First-principles data

Task: estimate the r2SCAN result for CoAl6Ge2 in P-62m.
Answer: bulk modulus 95 GPa